{"compound": "glassy Se₆₂As₃₁Ge₇", "method": "r2SCAN+rVV10", "remark": "a learned potential made the glass", "site-averaged As Born charge [e]": 1.67, "site-averaged Ge Born charge [e]": 2.45, "site-averaged Se Born charge [e]": -1.12}
{"compound": "glassy La₀.₃₆Si₀.₃₄Al₀.₃O₁.₃₂N₀.₂₃", "method": "r2SCAN+rVV10", "remark": "a learned potential made the glass", "site-averaged Al Born charge [e]": 2.69, "site-averaged La Born charge [e]": 3.97, "site-averaged N Born charge [e]": -2.37, "site-averaged O Born charge [e]": -2.09, "site-averaged Si Born charge [e]": 3.10}
{"compound": "glassy Zn₀.₆₄Sn₀.₃₆O₁.₃₆", "method": "r2SCAN+rVV10", "remark": "a learned potential made the glass", "site-averaged O Born charge [e]": -2.08, "site-averaged Sn Born charge [e]": 3.99, "site-averaged Zn Born charge [e]": 2.17}
{"compound": "glassy Zr₀.₆₂Ti₀.₃₈O₂", "method": "r2SCAN+rVV10", "remark": "a learned potential made the glass", "site-averaged O Born charge [e]": -2.61, "site-averaged Ti Born charge [e]": 4.99, "site-averaged Zr Born charge [e]": 5.35}
{"compound": "glassy Se₅₀Si₂₀S₁₆Ge₁₄", "method": "r2SCAN+rVV10", "remark": "a learned potential made the glass", "site-averaged Ge Born charge [e]": 2.26, "site-averaged S Born charge [e]": -1.40, "site-averaged Se Born charge [e]": -1.10, "site-averaged Si Born charge [e]": 2.30}
{"compound": "glassy Se₉₂P₈", "method": "r2SCAN+rVV10", "remark": "a learned potential made the glass", "site-averaged P Born charge [e]": 1.45, "site-averaged Se Born charge [e]": -0.13}
{"compound": "glassy Si₀.₄Y₀.₃₂Al₀.₂₈O₁.₃₉N₀.₂₁", "method": "r2SCAN+rVV10", "remark": "a learned potential made the glass", "site-averaged Al Born charge [e]": 2.75, "site-averaged N Born charge [e]": -2.28, "site-averaged O Born charge [e]": -1.96, "site-averaged Si Born charge [e]": 3.18, "site-averaged Y Born charge [e]": 3.64}
{"compound": "amorphous Hf47Ti29Lu24 oxide", "method": "r2SCAN+rVV10", "remark": "a learned potential made the glass", "site-averaged Hf Born charge [e]": 5.10, "site-averaged Lu Born charge [e]": 3.83, "site-averaged O Born charge [e]": -2.51, "site-averaged Ti Born charge [e]": 4.82}
{"compound": "glassy In₀.₅₂Zn₀.₄₈O₁.₂₆", "method": "r2SCAN+rVV10", "remark": "a learned potential made the glass", "site-averaged In Born charge [e]": 3.21, "site-averaged O Born charge [e]": -2.14, "site-averaged Zn Born charge [e]": 2.12}
{"compound": "glassy Si₀.₁Te₀.₅S₀.₄", "method": "r2SCAN+rVV10", "remark": "a learned potential made the glass", "site-averaged S Born charge [e]": -1.53, "site-averaged Si Born charge [e]": 2.86, "site-averaged Te Born charge [e]": 0.66}
{"compound": "glassy Ga₂O₃-doped ZnO (14.9 mol% Ga₂O₃)", "method": "r2SCAN+rVV10", "remark": "a learned potential made the glass", "site-averaged Ga Born charge [e]": 2.82, "site-averaged O Born charge [e]": -2.03, "site-averaged Zn Born charge [e]": 2.10}
{"compound": "amorphous Zr69Si25Hf6 oxide", "method": "r2SCAN+rVV10", "remark": "a learned potential made the glass", "site-averaged Hf Born charge [e]": 4.97, "site-averaged O Born charge [e]": -2.36, "site-averaged Si Born charge [e]": 3.63, "site-averaged Zr Born charge [e]": 5.08}
{"compound": "an amorphous solid of 38.3% CaO, 18.5% Al2O3, 36.8% SiO2, 6.5% MgO by moles", "method": "r2SCAN+rVV10", "remark": "a learned potential made the glass", "site-averaged Al Born charge [e]": 2.59, "site-averaged Ca Born charge [e]": 2.35, "site-averaged Mg Born charge [e]": 2.03, "site-averaged O Born charge [e]": -1.78, "site-averaged Si Born charge [e]": 3.01}
{"compound": "amorphous Al72Ti19Mg9 oxide", "method": "r2SCAN+rVV10", "remark": "a learned potential made the glass", "site-averaged Al Born charge [e]": 2.88, "site-averaged Mg Born charge [e]": 2.11, "site-averaged O Born charge [e]": -1.97, "site-averaged Ti Born charge [e]": 4.21}
{"compound": "amorphous Si69Ca31 oxide", "method": "r2SCAN+rVV10", "remark": "a learned potential made the glass", "site-averaged Ca Born charge [e]": 2.31, "site-averaged O Born charge [e]": -1.71, "site-averaged Si Born charge [e]": 3.14}
{"compound": "glassy B₂O₃-Al₂O₃-SiO₂-MgO (17.2 mol% SiO₂, 16.4 mol% Al₂O₃ and 10.3 mol% MgO, balance B₂O₃)", "method": "r2SCAN+rVV10", "remark": "a learned potential made the glass", "site-averaged Al Born charge [e]": 2.73, "site-averaged B Born charge [e]": 2.18, "site-averaged Mg Born charge [e]": 2.04, "site-averaged O Born charge [e]": -1.56, "site-averaged Si Born charge [e]": 3.18}
{"compound": "glassy Y₂O₃-Al₂O₃-HfO₂ (23 mol% HfO₂ and 13.3 mol% Al₂O₃, balance Y₂O₃)", "method": "r2SCAN+rVV10", "remark": "a learned potential made the glass", "site-averaged Al Born charge [e]": 2.76, "site-averaged Hf Born charge [e]": 4.67, "site-averaged O Born charge [e]": -2.35, "site-averaged Y Born charge [e]": 3.72}
{"compound": "glassy Se₇₂As₁₅Ge₁₃", "method": "r2SCAN+rVV10", "remark": "a learned potential made the glass", "site-averaged As Born charge [e]": 1.71, "site-averaged Ge Born charge [e]": 2.42, "site-averaged Se Born charge [e]": -0.79}
{"compound": "glassy In₂O₃-Al₂O₃-ZnO (29.4 mol% Al₂O₃ and 16.5 mol% ZnO, balance In₂O₃)", "method": "r2SCAN+rVV10", "remark": "a learned potential made the glass", "site-averaged Al Born charge [e]": 2.77, "site-averaged In Born charge [e]": 3.17, "site-averaged O Born charge [e]": -2.03, "site-averaged Zn Born charge [e]": 2.09}
{"compound": "amorphous Ge40Te37Se23", "method": "r2SCAN+rVV10", "remark": "a learned potential made the glass", "site-averaged Ge Born charge [e]": 2.18, "site-averaged Se Born charge [e]": -1.78, "site-averaged Te Born charge [e]": -1.26}
{"compound": "glassy HfO₂-La₂O₃-Al₂O₃-SiO₂ (21.5 mol% La₂O₃, 17.4 mol% Al₂O₃ and 9.7 mol% SiO₂, balance HfO₂)", "method": "r2SCAN+rVV10", "remark": "a learned potential made the glass", "site-averaged Al Born charge [e]": 2.83, "site-averaged Hf Born charge [e]": 4.70, "site-averaged La Born charge [e]": 4.12, "site-averaged O Born charge [e]": -2.30, "site-averaged Si Born charge [e]": 3.32}